MgNb2O6(100) [Pbcn] covered by Zr(0001) [P6_3/mmc] by r²SCAN+rVV10 => shortest nearest-neighbor distance across the interface 1.96 Å, potential step due to the interface dipole 1.90 eV
Cmcm ZrSi(111) on P63/mmc BN(0001) by r²SCAN+rVV10 => shortest nearest-neighbor distance across the interface 3.42 Å, potential step due to the interface dipole 0.53 eV
MgB7(011) [Imma] covered by SrSn2As2(0001) [R-3m] by r²SCAN+rVV10 => shortest nearest-neighbor distance across the interface 2.34 Å, potential step due to the interface dipole -1.40 eV
Pn-3m SiC2N4(111) on P63/mmc WS2(0001) by r²SCAN+rVV10 => shortest nearest-neighbor distance across the interface 2.36 Å
P4/mmm MnAl(001) on Fm-3m NaCl(100) by r²SCAN+rVV10 => shortest nearest-neighbor distance across the interface 3.33 Å, potential step due to the interface dipole 0.905 eV
SrBiO3(010) [P2_1/c] covered by ZrC(100) [Fm-3m] by r²SCAN+rVV10 => shortest nearest-neighbor distance across the interface 1.38 Å, potential step due to the interface dipole -1.02 eV
P63/mmc Ru(0001) on Pnma InSbS3(001) by r²SCAN+rVV10 => shortest nearest-neighbor distance across the interface 2.23 Å, potential step due to the interface dipole 0.523 eV
AgI(110) [F-43m] covered by MgAu(110) [Pm-3m] by r²SCAN+rVV10 => shortest nearest-neighbor distance across the interface 2.77 Å, potential step due to the interface dipole -0.50 eV
BiScO3(010) [Cc] covered by WSi2(001) [I4/mmm] by r²SCAN+rVV10 => shortest nearest-neighbor distance across the interface 1.62 Å, potential step due to the interface dipole 0.852 eV
SrF2(110) [Fm-3m] covered by Ag(110) [Fm-3m], lattice match 4 by r²SCAN+rVV10 => shortest nearest-neighbor distance across the interface 2.56 Å, potential step due to the interface dipole 1.25 eV
Bi2O2Se(103) [I4/mmm] covered by Sb2Te(0001) [P-3m1] by r²SCAN+rVV10 => shortest nearest-neighbor distance across the interface 3.15 Å
Fm-3m Ag(100) on C2/c Y2SiO5(10-1) by r²SCAN+rVV10 => shortest nearest-neighbor distance across the interface 2.29 Å, potential step due to the interface dipole 0.0529 eV
Pnma Co2Si(101) on Ia-3 Tm2O3(110) by r²SCAN+rVV10 => shortest nearest-neighbor distance across the interface 1.68 Å, potential step due to the interface dipole 2.63 eV
SrCu2O2(100) [I4_1/amd] covered by NbPd3(112) [I4/mmm] by r²SCAN+rVV10 => shortest nearest-neighbor distance across the interface 1.97 Å, potential step due to the interface dipole 2.39 eV
ScVO4(101) [I4_1/amd] covered by Cu(111) [Fm-3m] by r²SCAN+rVV10 => shortest nearest-neighbor distance across the interface 2.09 Å, potential step due to the interface dipole 1.11 eV
Fm-3m Au(111) on C2/c ZrMo2O8(20-1) by r²SCAN+rVV10 => shortest nearest-neighbor distance across the interface 2.33 Å, potential step due to the interface dipole -0.420 eV
LaYO3(100) [Pnma] covered by Zr2InN(0001) [P6_3/mmc] by r²SCAN+rVV10 => shortest nearest-neighbor distance across the interface 2.11 Å, potential step due to the interface dipole 2.66 eV
SnSe(010) [Cmcm] covered by NdMg2(100) [Fd-3m] by r²SCAN+rVV10 => shortest nearest-neighbor distance across the interface 3.03 Å, potential step due to the interface dipole -0.75 eV
Pmmn RuB2(100) on P-3m1 TiS2(0001) by r²SCAN+rVV10 => shortest nearest-neighbor distance across the interface 1.97 Å, potential step due to the interface dipole -0.701 eV
BaTiO3(100) [Amm2] covered by MgGeP2(001) [I-42d] by r²SCAN+rVV10 => shortest nearest-neighbor distance across the interface 1.69 Å
Im-3m Ta(100) on Pnna GeAsSe(001) by r²SCAN+rVV10 => shortest nearest-neighbor distance across the interface 2.54 Å, potential step due to the interface dipole -0.84 eV
CaCO3(10-14) [R-3c] covered by TiAl3(112) [I4/mmm] by r²SCAN+rVV10 => shortest nearest-neighbor distance across the interface 1.93 Å, potential step due to the interface dipole 1.31 eV
Y3Al5O12(110) [Ia-3d] covered by InP(110) [F-43m] by r²SCAN+rVV10 => shortest nearest-neighbor distance across the interface 2.14 Å
AlGaN2(010) [Pmc2_1] [wurtzite (10-10)] covered by Ti3O(10-10) [P-31c] by r²SCAN+rVV10 => shortest nearest-neighbor distance across the interface 1.91 Å, potential step due to the interface dipole -0.412 eV
Pmmn Cu3Sn(001) on R-3c AlF3(11-20) by r²SCAN+rVV10 => shortest nearest-neighbor distance across the interface 2.68 Å, potential step due to the interface dipole -0.12 eV
Pm-3m NdCd(110) on C2/m Y2Si2O7(110) by r²SCAN+rVV10 => shortest nearest-neighbor distance across the interface 2.31 Å, potential step due to the interface dipole 0.72 eV
La2Si2O7(001) [P2_1/c] covered by Pt2Si(101) [I4/mmm] by r²SCAN+rVV10 => shortest nearest-neighbor distance across the interface 2.17 Å, potential step due to the interface dipole 0.332 eV